Calculated properties

## FeNi3 (R-3m, No. 166)
DFT (r2SCAN) results
formation energy relative to the convex hull: 122 meV atom⁻¹
cohesive energy (E_coh): 4.66 eV atom⁻¹
electronic DOS g(EF): 0.86 per eV per atom
γ_bare: 8.08 mJ/(mol K²)
crystal density: 8.88 g/cm3

## Nb2TaTi (P4/mmm, No. 123)
DFT (r2SCAN) results
formation energy relative to the convex hull: 55 meV atom⁻¹
cohesive energy (E_coh): 6.32 eV atom⁻¹
electronic DOS g(EF): 1.41 per eV per atom
γ_bare: 13.24 mJ/(mol K²)
crystal density: 9.60 g/cm3
ΔHf (incl. SOC): 0.050 eV atom⁻¹

## Sr2Pd3AsP2 (Immm)
DFT (r2SCAN) results
formation energy relative to the convex hull: 2 meV atom⁻¹
cohesive energy (E_coh): 4.18 eV atom⁻¹
electronic DOS g(EF): 0.30 per eV per atom
γ_bare: 5.76 mJ/(mol K²)
crystal density: 6.63 g/cm3

## Ga2ScZn (P4/mmm, No. 123)
DFT (r2SCAN) results
formation energy relative to the convex hull: 0.0 meV atom⁻¹
cohesive energy (E_coh): 3.30 eV atom⁻¹
electronic DOS g(EF): 0.27 per eV per atom
γ_bare: 2.56 mJ/(mol K²)
crystal density: 6.29 g/cm3

## Zr2As2SeS (Imm2)
DFT (r2SCAN) results
formation energy relative to the convex hull: 12 meV atom⁻¹
cohesive energy (E_coh): 5.10 eV atom⁻¹
electronic DOS g(EF): 0.16 per eV per atom
γ_bare: 2.28 mJ/(mol K²)
crystal density: 6.13 g/cm3

## Cu4Ge3La2Zn (P-4m2, No. 115)
DFT (r2SCAN) results
formation energy relative to the convex hull: 16 meV atom⁻¹
cohesive energy (E_coh): 4.19 eV atom⁻¹
electronic DOS g(EF): 0.39 per eV per atom
γ_bare: 9.3 mJ/(mol K²)
crystal density: 7.53 g/cm3

## Heusler ScNi2Sn (Fm-3m)
DFT (r2SCAN) results
formation energy relative to the convex hull: 4 meV atom⁻¹
cohesive energy (E_coh): 4.68 eV atom⁻¹
electronic DOS g(EF): 0.57 per eV per atom
γ_bare: 5.36 mJ/(mol K²)
crystal density: 7.80 g/cm3
ΔHf (incl. SOC): -0.532 eV atom⁻¹

## Ca3Mg7Ag2 (R-3m)
DFT (r2SCAN) results
formation energy relative to the convex hull: 34 meV atom⁻¹
cohesive energy (E_coh): 2.14 eV atom⁻¹
electronic DOS g(EF): 0.55 per eV per atom
γ_bare: 15.5 mJ/(mol K²)
crystal density: 2.73 g/cm3

## Sc4IrGa3 (Pmm2)
DFT (r2SCAN) results
formation energy relative to the convex hull: 38 meV atom⁻¹
cohesive energy (E_coh): 4.72 eV atom⁻¹
electronic DOS g(EF): 0.63 per eV per atom
γ_bare: 11.92 mJ/(mol K²)
crystal density: 6.33 g/cm3
ΔHf (incl. SOC): -0.752 eV atom⁻¹

## CuPt3 (Cmmm, No. 65)
DFT (r2SCAN) results
formation energy relative to the convex hull: 0.0 meV atom⁻¹
cohesive energy (E_coh): 5.38 eV atom⁻¹
electronic DOS g(EF): 0.73 per eV per atom
γ_bare: 6.84 mJ/(mol K²)
crystal density: 18.62 g/cm3
ΔHf (incl. SOC): -0.131 eV atom⁻¹

## AgBa4Bi (C2/c, No. 15)
DFT (r2SCAN) results
formation energy relative to the convex hull: 81 meV atom⁻¹
cohesive energy (E_coh): 2.73 eV atom⁻¹
electronic DOS g(EF): 0.70 per eV per atom
γ_bare: 9.90 mJ/(mol K²)
crystal density: 5.03 g/cm3
ΔHf (incl. SOC): -0.511 eV atom⁻¹

## Nb4In2CN (P-3m1)
DFT (r2SCAN) results
formation energy relative to the convex hull: 61 meV atom⁻¹
cohesive energy (E_coh): 5.96 eV atom⁻¹
electronic DOS g(EF): 0.51 per eV per atom
γ_bare: 9.68 mJ/(mol K²)
crystal density: 8.30 g/cm3